Formula; Space group; Functional; Result
Ca₂Pd₃PtSi₄; P-4m2, no. 115; DFT-r2SCAN; "distance to the convex hull 53 meV/atom; energy of cohesion 4.90 eV atom⁻¹; density of states at the Fermi level 0.42 per eV per atom; bare linear specific-heat coefficient γ_b 9.8 mJ/(mol K²); mass density 6.74 g/cm3; heat of formation with spin-orbit effects included -0.813 eV atom⁻¹"
CaLaSi₂; Cmcm, no. 63; DFT-r2SCAN; "distance to the convex hull 35 meV/atom; energy of cohesion 4.53 eV atom⁻¹; density of states at the Fermi level 0.48 per eV per atom; bare linear specific-heat coefficient γ_b 4.52 mJ/(mol K²); mass density 3.93 g/cm3"
Y₄Pt₃Zn; Imm2, no. 44; DFT-r2SCAN; "distance to the convex hull 27 meV/atom; energy of cohesion 5.46 eV atom⁻¹; density of states at the Fermi level 0.65 per eV per atom; bare linear specific-heat coefficient γ_b 12.16 mJ/(mol K²); mass density 9.24 g/cm3; heat of formation with spin-orbit effects included -1.070 eV atom⁻¹"
Ba4Zn; I4/mmm; DFT-r2SCAN; "distance to the convex hull 7 meV/atom; energy of cohesion 2.01 eV atom⁻¹; density of states at the Fermi level 0.97 per eV per atom; bare linear specific-heat coefficient γ_b 11.40 mJ/(mol K²); mass density 3.89 g/cm3"
CrAm₂TaO₆; C2/m, no. 12; r2SCAN+U; "distance to the convex hull 31 meV/atom; density of states at the Fermi level 0.08 per eV per atom; bare linear specific-heat coefficient γ_b 1.8 mJ/(mol K²); mass density 11.06 g/cm3; heat of formation with spin-orbit effects included -3.019 eV atom⁻¹"
Sc2ZrPd4Si4; Immm; DFT-r2SCAN; "distance to the convex hull 7 meV/atom; energy of cohesion 5.39 eV atom⁻¹; density of states at the Fermi level 0.59 per eV per atom; bare linear specific-heat coefficient γ_b 15.4 mJ/(mol K²); mass density 6.76 g/cm3"
Ag2CuAl; P4mm; DFT-r2SCAN; "distance to the convex hull 69 meV/atom; energy of cohesion 3.36 eV atom⁻¹; density of states at the Fermi level 0.24 per eV per atom; bare linear specific-heat coefficient γ_b 2.28 mJ/(mol K²); mass density 8.40 g/cm3"
Cu₈Au₄Ge; Pmm2, no. 25; DFT-r2SCAN; "distance to the convex hull 90 meV/atom; energy of cohesion 3.70 eV atom⁻¹; density of states at the Fermi level 0.31 per eV per atom; bare linear specific-heat coefficient γ_b 9.5 mJ/(mol K²); mass density 12.15 g/cm3; heat of formation with spin-orbit effects included 0.041 eV atom⁻¹"
WAlP; I4mm, no. 107; DFT-r2SCAN; "distance to the convex hull 177 meV/atom; energy of cohesion 5.30 eV atom⁻¹; density of states at the Fermi level 0.09 per eV per atom; bare linear specific-heat coefficient γ_b 0.60 mJ/(mol K²); mass density 9.62 g/cm3; heat of formation with spin-orbit effects included -0.297 eV atom⁻¹"
Ag₇S₅; C2/m, no. 12; DFT-r2SCAN; "distance to the convex hull 65 meV/atom; energy of cohesion 2.95 eV atom⁻¹; density of states at the Fermi level 0.31 per eV per atom; bare linear specific-heat coefficient γ_b 8.8 mJ/(mol K²); mass density 6.53 g/cm3"
V₃CrAl₂C₂; P3m1, no. 156; DFT-r2SCAN; "distance to the convex hull 53 meV/atom; energy of cohesion 5.46 eV atom⁻¹; density of states at the Fermi level 0.54 per eV per atom; bare linear specific-heat coefficient γ_b 10.16 mJ/(mol K²); mass density 5.00 g/cm3"
Ni6Cu3Al; P21/m; DFT-r2SCAN; "distance to the convex hull 68 meV/atom; energy of cohesion 4.42 eV atom⁻¹; density of states at the Fermi level 0.79 per eV per atom; bare linear specific-heat coefficient γ_b 18.5 mJ/(mol K²); mass density 8.63 g/cm3"
Sc4PtGeO; Cmcm; DFT-r2SCAN; "distance to the convex hull 84 meV/atom; energy of cohesion 5.70 eV atom⁻¹; density of states at the Fermi level 0.32 per eV per atom; bare linear specific-heat coefficient γ_b 5.39 mJ/(mol K²); mass density 6.15 g/cm3; heat of formation with spin-orbit effects included -1.624 eV atom⁻¹"
ScHfCoZn; P4mm, no. 99; DFT-r2SCAN; "distance to the convex hull 60 meV/atom; energy of cohesion 4.50 eV atom⁻¹; density of states at the Fermi level 0.53 per eV per atom; bare linear specific-heat coefficient γ_b 4.96 mJ/(mol K²); mass density 8.49 g/cm3; heat of formation with spin-orbit effects included -0.353 eV atom⁻¹"
LaMgAu₄Ga₂; R-3m, no. 166; DFT-r2SCAN; "distance to the convex hull 83 meV/atom; energy of cohesion 3.70 eV atom⁻¹; density of states at the Fermi level 0.36 per eV per atom; bare linear specific-heat coefficient γ_b 6.88 mJ/(mol K²); mass density 11.43 g/cm3; heat of formation with spin-orbit effects included -0.579 eV atom⁻¹"
MgCu₅; P-62m, no. 189; DFT-r2SCAN; "distance to the convex hull 52 meV/atom; energy of cohesion 3.54 eV atom⁻¹; density of states at the Fermi level 0.29 per eV per atom; bare linear specific-heat coefficient γ_b 4.02 mJ/(mol K²); mass density 7.59 g/cm3"